Simulation summary

Calculations on Hf2SiGeO8 (space group I-4m2) with r²SCAN+D3(BJ)-ATM yield a unit cell volume of 267.6 Å³ and a number of atoms in the cell of 24.
Calculations on Rh4Co4Hg4Al3Ga (space group P-43m) with GGA-PBEsol yield a cell volume V of 228.5 Å³ and a number of atoms in the cell of 16.
With GGA-PBEsol, we obtain for the Ni-Cu-Al compound Ni2CuAl (space group Fm-3m) a unit cell volume of 179.2 Å³ and a number of atoms in the cell of 16.
With MACE-MPA-0 (machine-learned potential), we obtain for the Ag-In-La-Bi compound AgIn2LaBi2 (space group P-3m1) a cell volume (6 atoms) of 172.0 Å³.
With PET-OMat-S (machine-learned potential), we obtain for MoGeSi (space group I4mm) a conventional cell volume of 86.63 Å³ and a number of atoms in the cell of 6.
With WC, we obtain for Ca2Cl3F (space group Pmn2_1) a unit-cell volume of 242.9 Å³, a number of formula units Z of 2 and a volume per atom of 20.24 Å³.
Calculations on Cs3TaO2S2 (space group Imm2) with r²SCAN yield a conventional cell volume (Z = 2) of 567.1 Å³.
With r²SCAN, we obtain for La3Si (space group Pnma) a unit-cell volume of 527.0 Å³ and a number of formula units Z of 4.